Q: What does MACE-MPA-0 (machine-learned potential) give for La$_{3}$AlO (Pm$\bar{3}$m, cubic)?
A: The conventional cell volume (5 atoms) is 127.0 Å³ and the volume per atom is 25.41 Å³.

Q: What does r²SCAN give for Ag3AuS2 (I4132)?
A: The conventional cell volume is 934.1 Å³, the number of atoms in the cell is 48 and the volume per atom is 19.46 Å³.

Q: What does PBEsol give for Cs$_{2}$O (Fm$\bar{3}$m, cubic)?
A: The conventional cell volume (Z = 4) is 355.0 Å³.

Task: estimate the r²SCAN result for K$_{2}$ZnOsO$_{6}$ (Fm$\bar{3}$m, cubic).
Answer: conventional cell volume (Z = 4) 494.8 Å³

Q: What does PBEsol give for IrNi$_{2}$Cu$_{2}$ (Imm2, orthorhombic)?
A: The conventional cell volume is 116.1 Å³, the number of formula units Z is 2 and the volume per atom is 11.61 Å³.

Q: What does r²SCAN give for Cu$_{2}$NiMn$_{3}$O$_{8}$ (R$\bar{3}$m, rhombohedral)?
A: The conventional cell volume (hexagonal axes) is 419.2 Å³, the number of formula units Z is 3 and the volume per atom is 9.980 Å³.

Q: What does SevenNet-l3i5 (machine-learned potential) give for Ba$_{3}$VO$_{5}$ (I4/mcm, tetragonal)?
A: The conventional cell volume is 659.6 Å³, the number of atoms in the cell is 36 and the volume per atom is 18.32 Å³.

Task: estimate the PET-OMat-S (machine-learned potential) result for InNbCu$_{4}$ (F$\bar{4}$3m, cubic).
Answer: conventional cell volume (Z = 4) 345.0 Å³

Q: What does r²SCAN give for LaCu2Si2 (I4/mmm)?
A: The conventional cell volume (10 atoms) is 170.3 Å³.

Task: estimate the PBEsol result for TaAsO (P2$_{1}$/c, monoclinic).
Answer: conventional cell volume (12 atoms) 182.6 Å³

Task: estimate the r²SCAN result for RbIO3 (R3m).
Answer: conventional cell volume (hexagonal axes) 280.9 Å³ and number of atoms in the cell 15

Task: estimate the SevenNet-l3i5 (machine-learned potential) result for Ruddlesden-Popper Sr$_{2}$TiO$_{4}$ (I4/mmm, tetragonal).
Answer: conventional cell volume 195.6 Å³ and number of formula units Z 2

Q: What does PBEsol give for Rb$_{3}$TeH (Pm$\bar{3}$m, cubic)?
A: The conventional cell volume (Z = 1) is 169.3 Å³.

Q: What does SevenNet-l3i5 (machine-learned potential) give for LuYAl2O6 (I-42m, #121)?
A: The conventional cell volume (Z = 2) is 203.0 Å³.

Task: estimate the rev-vdW-DF2 result for WO$_{2}$ (I4$_{1}$/amd, tetragonal).
Answer: conventional cell volume (Z = 4) 130.6 Å³ and volume per atom 10.88 Å³

Task: estimate the MACE-MPA-0 (machine-learned potential) result for InAlSe$_{3}$ (R32, rhombohedral).
Answer: conventional cell volume (hexagonal axes) 709.5 Å³ and number of atoms in the cell 30

Task: estimate the r2SCAN+U result for CoReO4 (Cmmm, #65).
Answer: conventional cell volume 129.5 Å³ and number of formula units Z 2

Task: estimate the r²SCAN result for Cd$_{2}$Sc$_{2}$O$_{5}$ (Imma, orthorhombic).
Answer: conventional cell volume (Z = 16) 1882 Å³

Task: estimate the r²SCAN result for Hf$_{4}$TaN$_{4}$ (I4/m, tetragonal).
Answer: conventional cell volume (Z = 2) 225.0 Å³

Task: estimate the r²SCAN result for Ta$_{2}$V$_{3}$Si (P6$_{3}$/mmc, hexagonal).
Answer: conventional cell volume 174.6 Å³, number of formula units Z 2 and volume per atom 14.55 Å³

Q: What does PET-OMat-S (machine-learned potential) give for CuNi (P-6m2)?
A: The conventional cell volume is 22.39 Å³, the number of atoms in the cell is 2 and the volume per atom is 11.19 Å³.

Task: estimate the MACE-MPA-0 (machine-learned potential) result for Ba$_{4}$Ga$_{3}$Ge (Pmm2, orthorhombic).
Answer: conventional cell volume 282.4 Å³, number of atoms in the cell 8 and volume per atom 35.31 Å³

Task: estimate the r²SCAN result for shandite-type Rh$_{3}$In$_{2}$S$_{2}$.
Answer: conventional cell volume (hexagonal axes) 373.8 Å³, number of formula units Z 3 and volume per atom 17.80 Å³

Q: What does MACE-MPA-0+D3(BJ) (machine-learned potential) give for CH$_{4}$N$_{2}$Se (P4/nmm, tetragonal) (remark: doubtful: it relaxed to a cell whose proportions differ from the given one's by over 8%)?
A: The conventional cell volume is 190.4 Å³ and the number of formula units Z is 2.